{"compound": "RbTlCdBr6", "space_group": "P312, No. 149", "method": "r2SCAN+rVV10", "band centre from the valence band top (filled shells, Cd 4d) [eV]": -6.78, "electrons per atom (filled shells, Br 4p)": 5.5, "band centre from the valence band top (filled shells, Br 4p) [eV]": -1.02}
{"compound": "TlFeBr4", "space_group": "Pnna", "method": "r2SCAN+U+rVV10", "band centre from the valence band top (filled shells, Br 4p) [eV]": -1.54}
{"compound": "Rb2LiLaCl6", "space_group": "Fm-3m, No. 225", "method": "r2SCAN+rVV10", "band centre from the valence band top (filled shells, Cl 3p) [eV]": -1.04}